{"formula": "tetragonal CdZn2STe2", "sg": "No. 119", "xc": "HSE06", "unit cell volume [Å³]": 331.4, "number of atoms in the cell": 12}
{"formula": "monoclinic Pb2SnS2Te", "sg": "No. 5", "xc": "PBE", "unit cell volume (12 atoms) [Å³]": 356.2, "volume per atom [Å³]": 29.69}
{"formula": "tetragonal Y-Pt-Ga compound YPtGa3", "sg": "No. 119", "xc": "PBE", "unit cell volume [Å³]": 186.0, "number of atoms in the cell": 10}
{"formula": "cubic zirconium(IV) nitride (Zr3N4)", "sg": "No. 220", "xc": "PBE", "unit cell volume (28 atoms) [Å³]": 450.2}
{"formula": "LaSbTe", "sg": "Pnma", "xc": "r2SCAN+rVV10", "unit cell volume (Z = 4) [Å³]": 378.6, "volume per atom [Å³]": 31.55}
{"formula": "orthorhombic Mg-Au-Zn compound Mg2Au9Zn3", "sg": "No. 21", "xc": "r2SCAN", "unit cell volume [Å³]": 494.2, "number of atoms in the cell": 28}
{"formula": "zinc-blende beryllium telluride", "xc": "PET-OMAD-S (machine-learned potential)", "unit cell volume (8 atoms) [Å³]": 177.1}
{"formula": "rhombohedral magnesium cadmium selenide Mg3CdSe4", "sg": "No. 166", "xc": "LDA", "unit cell volume (hexagonal axes) [Å³]": 496.1, "number of formula units Z": 3, "volume per atom [Å³]": 20.67}
{"formula": "InGaNAs", "sg": "R3m", "xc": "PBEsol", "unit cell volume (hexagonal axes) [Å³]": 225.6, "number of atoms in the cell": 12, "volume per atom [Å³]": 18.80}
{"formula": "tetragonal titanium platinum tin silicide Ti2Pt2SnSi", "sg": "No. 115", "xc": "HSE06", "unit cell volume [Å³]": 108.4, "number of formula units Z": 1}
{"formula": "trigonal Dy3CdO2(BH4)2Br4F", "sg": "No. 143", "xc": "r2SCAN+rVV10", "unit cell volume [Å³]": 303.9, "number of atoms in the cell": 21, "volume per atom [Å³]": 14.47}
{"formula": "Sc2Hf2BiSb", "sg": "I4mm", "xc": "HSE06", "unit cell volume (12 atoms) [Å³]": 278.9}
{"formula": "tetragonal Co-Ni-Cd compound CoNi2Cd", "sg": "No. 123", "xc": "MS-B86bl", "unit cell volume [Å³]": 51.09, "number of formula units Z": 1}
{"formula": "orthorhombic Ti4N3O", "sg": "No. 65", "xc": "r2SCAN", "unit cell volume (16 atoms) [Å³]": 153.4}
{"formula": "Au3Ag5", "sg": "Pm", "xc": "EAM (force field)", "unit cell volume (8 atoms) [Å³]": 135.8}
{"formula": "rhombohedral iron tin fluoride FeSnF6", "sg": "No. 148", "xc": "PET-OMat-S (machine-learned potential)", "unit cell volume (hexagonal axes, Z = 3) [Å³]": 363.4, "volume per atom [Å³]": 15.14}
{"formula": "orthorhombic SrLa3MgAlO8", "sg": "No. 38", "xc": "r2SCAN", "unit cell volume [Å³]": 368.2, "number of atoms in the cell": 28, "volume per atom [Å³]": 13.15}
{"formula": "monoclinic Na2CdSnSe2S2", "sg": "No. 5", "xc": "r2SCAN", "unit cell volume [Å³]": 455.3, "number of formula units Z": 2}
{"formula": "LaNCl", "sg": "C2/m", "xc": "r2SCAN+rVV10", "unit cell volume (Z = 4) [Å³]": 259.7, "volume per atom [Å³]": 21.64}
{"formula": "tetragonal rubidium yttrium titanium oxide RbYTi2O6", "sg": "No. 123", "xc": "r2SCAN", "unit cell volume (10 atoms) [Å³]": 148.7}
{"formula": "trigonal In3GaN3Sb", "sg": "No. 156", "xc": "GFN1-xTB (tight binding)", "remark": "doubtful: this method may have relaxed the cell to another structure than the given one", "unit cell volume (8 atoms) [Å³]": 137.9}
{"formula": "Sn2Si5C", "sg": "Cmm2", "xc": "r2SCAN", "unit cell volume [Å³]": 326.4, "number of formula units Z": 2}
{"formula": "orthorhombic Ba2SrCaP2O", "sg": "No. 71", "xc": "optB88-vdW", "unit cell volume [Å³]": 381.6, "number of atoms in the cell": 14}
{"formula": "tetragonal Sr-Mg-Au-Sn compound SrMgAuSn2", "sg": "No. 119", "xc": "r2SCAN", "unit cell volume [Å³]": 260.4, "number of atoms in the cell": 10, "volume per atom [Å³]": 26.04}
{"formula": "CaInN", "sg": "P4/nmm", "xc": "MS-B86bl", "unit cell volume (6 atoms) [Å³]": 112.4, "volume per atom [Å³]": 18.73}
{"formula": "monoclinic HfZr2PdNi3Sb4", "sg": "No. 6", "xc": "r2SCAN", "unit cell volume [Å³]": 212.7, "number of formula units Z": 1}
{"formula": "BaCaZn", "sg": "P4/mmm", "xc": "LDA", "unit cell volume (Z = 2) [Å³]": 189.3}
{"formula": "tetragonal rubidium iron selenide Rb4FeSe4", "sg": "No. 137", "xc": "r2SCAN+rVV10", "unit cell volume (Z = 2) [Å³]": 630.5, "volume per atom [Å³]": 35.03}
{"formula": "tetragonal Fe-Co-Pt-Ni compound FeCoPt2Ni4", "sg": "No. 115", "xc": "r2SCAN", "unit cell volume (Z = 2) [Å³]": 194.1, "volume per atom [Å³]": 12.13}
{"formula": "orthorhombic strontium bismuth niobium oxide Sr2BiNbO6", "sg": "No. 25", "xc": "PBEsol", "unit cell volume (Z = 1) [Å³]": 166.5}
{"formula": "monoclinic beryllium zinc telluride BeZn3Te4", "sg": "No. 6", "xc": "MACE-MPA-0 (machine-learned potential)", "unit cell volume (Z = 1) [Å³]": 224.6}
{"formula": "Cs7CuSn8I8O48", "sg": "P3", "xc": "r2SCANh", "unit cell volume (72 atoms) [Å³]": 1322, "volume per atom [Å³]": 18.36}